r2SCAN+rVV10 run on Pb4AgO4Cl [P4/n], 300 K finished: a-axis lattice thermal conductivity = 1.6 W/(m·K), b-direction phonon thermal conductivity k_ph = 1.6 W/(m·K), lattice thermal conductivity along the c axis = 0.74 W/(m·K)
r2SCAN+rVV10 run on stibioclaudetite (SbAsO3), 300 K finished: phonon thermal conductivity (κ_ph) = 2.3 W/(m·K), κ_lat without phonon-isotope scattering = 2.3 W/(m·K), lattice thermal conductivity at a crystallite size of 100 nm = 1.9 W/(m·K), phononic thermal diffusivity = 1.1 mm²/s, isochoric volumetric heat capacity = 2.04 MJ/(m³ K), heat-capacity-weighted anharmonic linewidth (% of frequency) = 2.2
r²SCAN run on tetragonal lanthanum oxyfluoride, 300 K finished: phonon thermal conductivity (κ_ph) = 7.2 W/(m·K), κ_lat without phonon-isotope scattering = 7.2 W/(m·K), lattice thermal conductivity at a crystallite size of 100 nm = 5.2 W/(m·K), phononic thermal diffusivity = 3.2 mm²/s, isochoric volumetric heat capacity = 2.24 MJ/(m³ K), heat-capacity-weighted anharmonic linewidth (% of frequency) = 2.4
r²SCAN run on PtAgSr2O6 [P21/c], 300 K finished: phonon thermal conductivity (κ_ph) = 2.5 W/(m·K), κ_lat without phonon-isotope scattering = 2.5 W/(m·K), lattice thermal conductivity at a crystallite size of 100 nm = 2.1 W/(m·K), phononic thermal diffusivity = 0.96 mm²/s, isochoric volumetric heat capacity = 2.61 MJ/(m³ K), heat-capacity-weighted anharmonic linewidth (% of frequency) = 4.3